Computed values

- AlGa2NAs2 in Imm2: PET-MAD-S 1.6 (machine-learned potential) formation energy -0.40 eV per atom
- Ho2(C2O4)(HPO3)2·4H2O in P-1: r²SCAN shifted to the HSE06 gap refractive index at long wavelengths 1.60, electronic permittivity 2.56, refractive index at 589 nm 1.61, birefringence at long wavelengths 0.103, birefringence at 589 nm 0.110, Abbe number 64